Calculated properties

Sn₇Si (R3m), biaxial ε_∥ = +1.5%, (112̄0) plane
functional: r2SCAN+SOC
D(E) averaged from about 0.2 eV below to about 0.2 eV above E_F: 0.051 states/eV per atom